Calculated properties

With r²SCAN, we obtain for ordered Ga₀.₂Al₀.₈P (space group Imm2) an electric field gradient (EFG) Vzz at gallium nuclei of -0.081 ×10²¹ V/m², a gallium electric field gradient (EFG) asymmetry parameter of 0.69, an unsigned quadrupole coupling constant (QCC) of Ga of 0.334 MHz and a max. NQR freq. (Ga) of 0.179 MHz.

With r²SCAN, we obtain for CoGe₂Ti (space group Pbam) a shear modulus of 85.7 GPa, an E-modulus of 217 GPa, a lateral contraction ratio ν of 0.27, a ρ of 7.55 g cm⁻³, a hydrostatic bulk modulus of 152 GPa and a universal anisotropy of 0.10.

Calculations on CsRbRu₂S₄ (space group Cm) with r2SCAN+rVV10 yield a me* at 2° from c of 1.8 mₑ, a CB effective mass me* at 2° from the a* direction of 5.3 mₑ and an electron mass parallel to the b-axis of 12 mₑ.

Calculations on ordered Ba₀.₅Sr₀.₅Pt (space group P6̄m2) with r²SCAN yield an elastic stiffness constant C11 of 79.3 GPa, an elastic stiffness constant C12 of 38.1 GPa, an elastic stiffness constant C13 of 42.6 GPa, an elastic stiffness constant C33 of 126 GPa and an elastic stiffness constant C44 of 19.8 GPa.

Calculations on BaGa₂Se₄ (space group Cccm) with r²SCAN yield an average volume per atom of 29.4 A^3/atom.

Calculations on Fe₆O₁₅Sr₄Y₂ (space group Fmm2) with r2SCAN+U yield an electric field gradient (EFG) Vzz at yttrium nuclei of -5.43 ×10²¹ V/m² and an yttrium electric field gradient (EFG) asymmetry parameter of 0.82.

With r²SCAN, we obtain for Cr₂NRh (space group R3m) an electric field gradient (EFG) Vzz at rhodium nuclei of -1.38 ×10²¹ V/m², a rhodium electric field gradient (EFG) asymmetry parameter of 0.23, an electric field gradient (EFG) Vzz at nitrogen nuclei of 0.34 ×10²¹ V/m², a nitrogen electric field gradient (EFG) asymmetry parameter of 0.93, an unsigned quadrupole coupling constant (QCC) of N of 0.167 MHz and a max. NQR freq. (N) of 0.164 MHz.

Calculations on Al₃Ge₂La₃Pd (space group P6̄2m) with r²SCAN yield a plasma frequency ωp of 2.60 eV, an rms band velocity at the Fermi level of 3.70 ×10⁵ m/s, a resistivity–mean free path product (ρλ) of 28.7 ×10⁻¹⁶ Ω m², a smallest intraband plasma frequency of 2.41 eV, a largest intraband plasma frequency of 2.69 eV and a ρλ product along the best axis of 28.2 ×10⁻¹⁶ Ω m².

With r²SCAN, we obtain for Mn₈WZr₃ (space group P1) a density of states at the Fermi energy of 0.65 per eV per atom.

Calculations on Cu on the Zn site (Cu(Zn)) in ordered Mg₀.₅Zn₀.₅O (space group P4/nmm) (substitution level 1/8) with GGA-PBEsol yield a total spin moment ms of the cell of 1 μB and a largest local magnetic moment (spin contribution) of 0.590 μB.

Calculations on BNiTb (space group P4/nmm) with r²SCAN (remark: 4f moments left out; the magnetic order is undecided) yield a maximum magnetic moment on an individual atom of 0.24 μB, a magnetic polarization J of 0.06 T, a spin polarization ratio at the Fermi energy (absolute value) of 13 % and an energy advantage of parallel spin alignment over the best alternative arrangement of -1 meV per magnetic atom.

Calculations on In₃MgRh₄ (space group I4/mmm) with r²SCAN yield an unscreened free-electron (Drude) plasma energy of 4.55 eV, a minimum principal-axis bare plasma energy ħω_p,min of 4.39 eV, an energy of the lowest plasmon mode of 14.35 eV, a solar absorptivity of the opaque material of 45 %, a T_vis of a 10 nm film of 26 % and a hyperbolic spectral bandwidth Δ(ħω) of 0.00 eV.